Simulation summary

compound  theory  remark  specific mass [g/cm^3]
amorphous (In₂O₃)₀.₆₅(Ga₂O₃)₀.₃₅  r2SCAN+rVV10  a learned potential made the glass  6.40